Simulation summary

Formula, Space group, Method, Result
CrLaLi₃N₃, R3̄, r²SCAN+rVV10, "volume of the unit cell (hexagonal axes, 48 atoms) 532.8 Å³"
CsSi₃BP₄, P2₁/m, vdW-DF-cx, cell volume (18 atoms) 414.9 Å³
AlGa₃O₆, R3, TPSS, volume of the unit cell (hexagonal axes) 286.6 Å³; number of formula units Z 3; volume per atom 9.553 Å³
MoLaMgKO₆, F4̄3m, DFT-r2SCAN, volume of the conventional unit cell 489.1 Å³; number of formula units Z 4; volume per atom 12.23 Å³